Computed values

compound & symmetry & theory & result \\
\hline
Cd3HgSTe3 & Pm & HSE06 & avg. distance from Cd to its 4 NNs 2.778 angstrom \\
ZnCdHgSe$_2$Te & Cm & r2SCAN & avg. distance from Cd to its 4 NNs 2.709 angstrom; avg. distance from Zn to its 4 NNs 2.533 angstrom \\